EAM (force field) predicts that Fe6CoPt (P4/mmm) has a conventional cell volume of 91.97 Å³ and a number of formula units Z of 1. PBEsol predicts that cubic BaMoO3 has a unit cell volume (Z = 1) of 64.73 Å³ and a volume per atom of 12.95 Å³. HSE06 gives BiVF6 (R-3) (remark: doubtful: two programs disagree under PBEsol) a conventional cell volume (hexagonal axes) of 414.5 Å³ and a number of formula units Z of 3. LDA predicts that BaCu intermetallic (Cmcm) has a unit cell volume (8 atoms) of 230.9 Å³. OFR2 predicts that Ta4Nb intermetallic (R-3m) has a volume of the conventional unit cell (hexagonal axes) of 266.4 Å³ and a number of formula units Z of 3. LDA predicts that Sc2MoB6 (scandium molybdenum boride) (P6/mmm) has a unit-cell volume of 80.25 Å³ and a number of atoms in the cell of 9. r2SCAN gives Au2PdIn (I4/mmm) a volume of the conventional unit cell (Z = 2) of 140.2 Å³. r²SCAN+rVV10 predicts that SnMoO3 (tin molybdenum oxide) (P21/c) has a unit cell volume (Z = 8) of 646.4 Å³. SevenNet-l3i5 (machine-learned potential) predicts that MgCd3Zn2O6 (P3m1) has a cell volume (Z = 1) of 175.7 Å³. r²SCAN0 gives KLi2Bi (R-3m) a cell volume V (hexagonal axes) of 348.7 Å³, a number of atoms in the cell of 12 and a volume per atom of 29.06 Å³. r2SCAN predicts that B27 TiSi has a conventional cell volume (8 atoms) of 117.9 Å³. PET-OMAD-S (machine-learned potential) gives TiPdGe (titanium palladium germanide) (Pnma) a volume of the conventional unit cell (Z = 4) of 181.9 Å³. r2SCAN gives A15 V3Ir a unit cell volume (Z = 2) of 107.6 Å³ and a volume per atom of 13.45 Å³. PET-OMAD-S (machine-learned potential) gives Cu2O (copper oxide) (Pn-3m) a cell volume of 75.41 Å³, a number of formula units Z of 2 and a volume per atom of 12.57 Å³. MACE-MPA-0 (machine-learned potential) predicts that RuCo2 intermetallic (Immm) has a unit-cell volume (Z = 2) of 71.92 Å³. r²SCAN+rVV10 predicts that CrPt3 intermetallic (P63/mmc) has a unit cell volume of 234.0 Å³ and a number of formula units Z of 4. r2SCAN predicts that CaAgO2 (calcium silver oxide) (Pmma) has a conventional cell volume (Z = 2) of 106.4 Å³. HSE06 predicts that K2MnGeF6 (R-3) has a conventional cell volume (hexagonal axes, 30 atoms) of 476.1 Å³. r2SCAN gives pyrite-type GeN2 a volume of the conventional unit cell (Z = 4) of 102.4 Å³. PET-MAD-S 1.6 (machine-learned potential) gives MgPb3S2SeTe (I4mm) a volume of the unit cell of 906.0 Å³ and a number of atoms in the cell of 32. r²SCANh gives chalcopyrite AgGaSe2 a unit cell volume of 396.6 Å³ and a number of formula units Z of 4. MACE-MPA-0 (machine-learned potential) predicts that CaTa2O6 (calcium tantalum oxide) (C2/m) has a cell volume V (Z = 2) of 256.5 Å³. PET-OMat-S (machine-learned potential) gives MnAg3Pt5 intermetallic (Imm2) a conventional cell volume (Z = 2) of 288.6 Å³. vdW-DF3-opt2 gives La2InCuSi2 (lanthanum indium copper silicide) (P-6m2) a unit cell volume (6 atoms) of 139.0 Å³ and a volume per atom of 23.17 Å³.